| crystal | symmetry | method | remark | result | experimental value |
|---|---|---|---|---|---|
| Nb2VGa | P42/mmc | r2SCAN | - | crystallographic density Dx 7.78 g/cc; formation energy with respect to competing phases 99 meV atom⁻¹; E_coh per atom 5.30 eV atom⁻¹; DOS at the Fermi level 1.19 per eV per atom | - |
| ScFeAl2 | Cmcm, #63 | r2SCAN | - | crystallographic density Dx 3.91 g/cc; formation energy with respect to competing phases 104 meV atom⁻¹; E_coh per atom 4.29 eV atom⁻¹; DOS at the Fermi level 0.53 per eV per atom | - |
| LiCuTe | F-43m, #216 | HSE06 | - | crystallographic density Dx 5.379 g/cc; average distance from each atom to its closest neighbor 2.708 Å; lattice parameter along the a axis 6.254 Å; average distance from the Te site to its 8 nearest neighbors 2.708 Å | - |
| Rh2NiAl | P4/mmm, #123 | r2SCAN | - | crystallographic density Dx 9.47 g/cc | - |
| AgPdNbO4 | Imm2, #44 | r2SCAN | - | crystallographic density Dx 6.87 g/cc; formation energy with respect to competing phases 105 meV atom⁻¹; E_coh per atom 5.10 eV atom⁻¹ | - |
| GeTa2Te6 | P1, #1 | r2SCAN+rVV10 | - | crystallographic density Dx 7.78 g/cc; formation energy with respect to competing phases 29 meV atom⁻¹; E_coh per atom 4.28 eV atom⁻¹; DOS at the Fermi level 0.05 per eV per atom | - |
| antiperovskite Ca3BiN | - | r2SCAN | - | crystallographic density Dx 4.90 g/cc; formation energy with respect to competing phases -124 meV atom⁻¹; E_coh per atom 3.89 eV atom⁻¹ | - |
| CaCO3·5H2O | Cc, #9 | r2SCAN+rVV10 | - | crystallographic density Dx 1.78 g/cc; formation energy with respect to competing phases 29 meV atom⁻¹; E_coh per atom 4.20 eV atom⁻¹ | - |
| GaN | R3m | r2SCAN | - | crystallographic density Dx 6.113 g/cc; average distance from each atom to its closest neighbor 1.947 Å; lattice parameter along the a axis 3.181 Å; length of lattice vector c 38.92 Å; average distance from the Ga site to its 4 nearest neighbors 1.948 Å | GaN (hexagonal, P63mc): density 6.1 g/cm³ (293 K) |
| HfO2-GeO2-SiO2 glass (30 mol% GeO2 and 12 mol% SiO2, balance HfO2) | - | r2SCAN+rVV10 | a learned potential made the glass | mass density ρm 6.76 g/cc | - |
| TiSi2O6 | Pbcn, #60 | r2SCAN | - | crystallographic density Dx 3.22 g/cc; formation energy with respect to competing phases 35 meV atom⁻¹; E_coh per atom 6.52 eV atom⁻¹ | - |
| SiO2 | P6/mmm | r2SCAN | - | crystallographic density Dx 2.10 g/cc; formation energy with respect to competing phases 32 meV atom⁻¹; E_coh per atom 6.44 eV atom⁻¹ | SiO2 (phase not stated): density 2.65 g/cm³ (crystalline), cohesive energy 1857 kJ/mol (atomisation enthalpy) |
| In4Sb3 | R-3m | rev-vdW-DF2 | - | crystallographic density Dx 6.81 g/cc; DOS at the Fermi level 0.54 per eV per atom | - |
| Se55As39S6 glass | - | r2SCAN+rVV10 | a learned potential made the glass | mass density ρm 4.30 g/cc | - |
| LiGaGe2N4 | I-42m, #121 | r2SCAN+rVV10 | - | crystallographic density Dx 5.35 g/cc; formation energy with respect to competing phases 29 meV atom⁻¹; E_coh per atom 4.53 eV atom⁻¹ | - |
| B2AsN | P-4m2, #115 | HSE06 | - | crystallographic density Dx 4.875 g/cc; average distance from each atom to its closest neighbor 1.772 Å; mean nearest-neighbour (NN) distance of nitrogen for a coordination number of 4 1.705 Å; mean nearest-neighbour (NN) distance of arsenic for a coordination number of 4 1.971 Å | - |